Task: estimate the SOGGA result for Ba2CaMgZn2Se6 [C2/m].
Answer: volume of the unit cell 600.8 Å³ and number of atoms in the cell 24

Q: What does DFT (r2SCAN) give for the hafnium titanium chromium nitride Hf₅TiCr₂N₈ [I4/mmm, tetragonal]?
A: The volume of the unit cell is 347.1 Å³, the number of formula units Z is 2 and the volume per atom is 10.85 Å³.